Calculated properties

[r2SCAN] CGdPRu2 (Cmcm, #63): cell volume V = 294.4 Å³, number of formula units Z = 4
[vdW-DF3-opt1] CrB4 (Immm): unit cell volume = 73.63 Å³, number of formula units Z = 2
[r2SCAN] BLi2O4Sc (I-4, #82): unit cell volume = 154.6 Å³, number of atoms in the cell = 16
[r2SCAN] Co6CdCu2Si3 (Cmmm): volume of the conventional unit cell = 268.0 Å³, number of formula units Z = 2
[HSE06] famatinite Cu3SbS4 (I-42m): unit-cell volume (Z = 2) = 315.4 Å³
[SevenNet-0 (machine-learned potential)] NiPdSi (P3m1, #156): cell volume V = 80.18 Å³, number of formula units Z = 2
[r2SCAN] C4Nb3Ti3 (P3m1, #156): unit cell volume = 128.2 Å³, number of formula units Z = 1, volume per atom = 12.82 Å³
[r2SCAN] GaInO3 (R-3, #148): unit cell volume (hexagonal axes) = 333.9 Å³, number of formula units Z = 6, volume per atom = 11.13 Å³
[r²SCAN+D4] Cu3SbTe4 (P-43m, #215): volume of the conventional unit cell = 220.3 Å³, number of atoms in the cell = 8
[PBE] HfSi4Ti2V (Pmmm, #47): volume of the conventional unit cell = 119.7 Å³, number of formula units Z = 1
[LDA] CrGeN2 (P63/mmc): unit cell volume (8 atoms) = 77.69 Å³, volume per atom = 9.711 Å³
[HSE06] KZn2BO3Cl2 (R32): unit cell volume (hexagonal axes, Z = 3) = 571.2 Å³, volume per atom = 21.16 Å³
[r²SCAN+SOC] Al3AsIn2Sb4 (R3m, #160): unit cell volume (hexagonal axes) = 908.7 Å³, number of formula units Z = 3
[PBEsol] Pd5Pt (P-62m, #189): volume of the conventional unit cell (Z = 1) = 87.96 Å³
[HSE06] Al2AsIn2P3 (P3m1, #156): unit cell volume = 189.1 Å³, number of formula units Z = 1, volume per atom = 23.64 Å³
[r2SCAN] GaZn3Zr2 (Fmmm, #69): volume of the unit cell (48 atoms) = 817.9 Å³, volume per atom = 17.04 Å³
[LDA] Nb3O8W (Cmmm, #65): cell volume V (24 atoms) = 271.2 Å³
[r2SCAN] As2SSc3 (Immm, #71): unit cell volume = 235.1 Å³, number of atoms in the cell = 12
[rVV10] pyrite-type SnO2 (Pa-3): volume of the conventional unit cell (Z = 4) = 139.3 Å³, volume per atom = 11.61 Å³
[LDA] zinc-blende GaSb (F-43m, #216): unit cell volume = 221.3 Å³, number of atoms in the cell = 8
[HSE06] Al2AsGa2N3 (Pm, #6): conventional cell volume = 105.9 Å³, number of formula units Z = 1
[r2SCAN] Ba2GaMg16 (R3m, #160): unit cell volume (hexagonal axes) = 1485 Å³, number of atoms in the cell = 57
[r²SCAN+rVV10] Hf5NiPb3 (P63/mcm, #193): cell volume = 374.9 Å³, number of formula units Z = 2
[r²SCAN+rVV10] Li2O4PbZn (I-4, #82): volume of the unit cell (Z = 2) = 193.8 Å³